{"formula": "NH4In(C2O4)2·2H2O", "sg": "P6222", "xc": "r2SCAN+rVV10", "In quadrupolar coupling constant C_Q (absolute value) [MHz]": 98.0, "highest NQR transition frequency for In [MHz]": 16.0}
{"formula": "Al3BNP3", "sg": "Cm", "case": "6 GPa", "xc": "r²SCAN", "lowest zone-center optical phonon frequency (negative if imaginary) [cm⁻¹]": 109.9}
{"formula": "WSe2(0001)/CsF(100) stack", "xc": "r2SCAN+rVV10", "separation work [J m⁻²]": 0.241, "shortest nearest-neighbor distance across the interface [angstrom]": 3.78, "interface dipole barrier [eV]": 0.222}
{"formula": "WGe2 (tungsten digermanide)", "sg": "Pnma", "case": "temp. 300 K", "xc": "r²SCAN", "median mean free path of heat carriers [nm]": 45, "median group velocity v_g of the heat carriers [km s⁻¹]": 2.8, "median τ_ph (heat carriers) [ps]": 17}
{"formula": "Bi2Se2S", "sg": "Pnma", "case": "F on S's site, in the growth that favours it most", "xc": "r2SCAN+rVV10 with HSE06 band edges", "E_form at the VBM (q = +1) [eV]": -0.66, "E_form at the VBM (q = -1) [eV]": 2.16}
{"formula": "YRuB", "sg": "P-6m2", "xc": "r²SCAN", "main component V_zz of the EFG tensor at B [×10²¹ V/m²]": 1.28, "EFG asymmetry parameter η at the B site": 0.00, "B quadrupolar coupling constant C_Q (absolute value) [MHz]": 1.25, "highest NQR transition frequency for B [MHz]": 0.626}
{"formula": "Ti2AgAu", "sg": "Pmm2", "case": "superlattice period 1 + 1", "xc": "HSE", "magnetic moment per atom [μ_B/atom]": 0.71}
{"formula": "HgP2", "sg": "P43212", "case": "point defect v(P), Wyckoff site 8b, x = 0.02, y = 0.02, z = 0.63", "xc": "HSE", "remark": "further charges may be stable", "(+/0) donor level above the valence band [eV]": 0.46, "(+/0) donor level below the conduction band [eV]": 1.35, "(0/−) acceptor level above the valence band [eV]": 0.74, "(0/−) acceptor level below the conduction band [eV]": 1.07}
{"formula": "Pd3Pt2Bi2", "sg": "C2/m", "xc": "r²SCAN", "Pd 4d orbital occupancy per atom": 9.3, "DOS-weighted average of E − E_F over occupied Pd 4d states [eV]": -2.62, "Pt 5d orbital occupancy per atom": 9.1, "DOS-weighted average of E − E_F over occupied Pt 5d states [eV]": -3.16, "Bi 6s orbital occupancy per atom": 1.8, "DOS-weighted average of E − E_F over occupied Bi 6s states [eV]": -11.15}
{"formula": "Sm3Sb5O12", "sg": "I-43m", "xc": "r²SCAN", "remark": "4f levels left out", "energy above hull (E_hull) [meV/atom]": 0.0, "volumetric mass density [g/cc]": 6.35, "E_form (SOC) [eV per atom]": -2.370}
{"formula": "TiAl3 (titanium trialuminide)", "sg": "Pm-3m", "case": "12 GPa", "xc": "MACE-MPA-0 (machine-learned potential)", "lowest zone-center optical phonon frequency (negative if imaginary) [cm⁻¹]": 277.3}
{"formula": "RhVO4 (rhodium vanadate)", "sg": "Cmcm", "case": "(112) facet, top layer 2 O, then O", "xc": "r²SCAN", "empty surface state depth below E_C [eV]": 0.32, "azimuthally averaged tensile surface stress [N/m]": 2.6}
{"formula": "MgCd2Sn", "sg": "P4/mmm", "xc": "SevenNet-l3i5 (machine-learned potential)", "remark": "without LO-TO splitting", "top zone-centre optical mode [cm⁻¹]": 143}
{"formula": "Mn3Si2Se6", "sg": "P-31c", "xc": "r²SCAN", "electron density-of-states effective mass [m_0]": 1.6, "effective DOS N_c (T = 300 K) [per cm³]": 5e+19, "energy separation to the next conduction band of the same spin [eV]": 0.00, "spin splitting between the conduction band edges [eV]": 0.37, "hole mass [m_0]": 1.3, "hole density-of-states effective mass [m_0]": 2.0}
{"formula": "B20 RuGe", "sg": "P213", "xc": "PET-MAD-S 1.6 (machine-learned potential)", "lowest zone-center optical phonon frequency (negative if imaginary) [cm⁻¹]": 101.0}
{"formula": "ordered Zr0.5Ti0.5GeO4", "sg": "P2/c", "case": "superlattice period 2 + 2", "xc": "MACE-MPA-0 (machine-learned potential)", "E_f [eV per atom]": -2.49}